First-principles data

compound; space group; theory; bulk modulus B0 [GPa]
InNaGeAs; R-3m, No. 166; r2SCAN+rVV10; 43
B12SbP; R3m, No. 160; MACE-MPA-0 (machine-learned potential); 186
CuPt6Y; P4/mmm, No. 123; DFT-r2SCAN; 209
Zn4AuBa2Ge3; P-4m2, No. 115; DFT-r2SCAN; 62
ZnIrHfSc; F-43m, No. 216; DFT-r2SCAN; 150
NiNdGe3; Cmmm, No. 65; DFT-r2SCAN; 103
CdTi3N; Pm-3m, No. 221; DFT-PBEsol; 170
ZnAu2V; P4/mmm, No. 123; DFT-r2SCAN; 139
GaInPdSr; R3m, No. 160; DFT-r2SCAN; 56
YZr11N16; Pm; DFT-r2SCAN; 197
C14H20Cl4N2O4U; P-1; r2SCAN+rVV10; 15
CuCo2Ta; Fm-3m, No. 225; MACE-MPA-0 (machine-learned potential); 206
Cu2ZrSi2; I4/mmm, No. 139; DFT-r2SCAN; 155
AlGaGe4As2; R3m, No. 160; r2SCAN+rVV10; 74
Cd5PbS6; R3, No. 146; SevenNet-0 (machine-learned potential); 47
Rh2NiTe4; Fd-3m, No. 227; DFT-r2SCAN; 96
InPbRbCl6; P-31c, No. 163; r2SCAN+rVV10; 16
CdAg2SiSe2Te2; Pm, No. 6; PET-OMat-S (machine-learned potential); 41
Al5Pd2Sr; P4mm, No. 99; DFT-r2SCAN; 87
CdAt2; R-3m; optB88-vdW; 17
Rb2CdGeTe4; I-42m; r2SCAN+rVV10; 21
Zn4KSbO7; P63mc, No. 186; DFT-r2SCAN; 148
HfRh6In5; Cmmm; DFT-r2SCAN; 175
Mg5NbRh6; Cmmm; DFT-r2SCAN; 142
Rh2PtCdO6; Cmmm, No. 65; DFT-r2SCAN; 213
Bi2Sb2TeSe5; P21/m, No. 11; r2SCAN+rVV10; 28
Al11Ca3; Immm, No. 71; DFT-r2SCAN; 62
NbCu2NdSr2O8; I4/mcm, No. 140; DFT-r2SCAN; 144
La12SnGe4S28; P1; DFT-r2SCAN; 62
MnV2Ti; Fm-3m, No. 225; DFT (LDA); 213
AuLaO2; P63/mmc, No. 194; DFT-r2SCAN; 106
CrAlIn2O6; R3, No. 146; r2SCAN+U; 194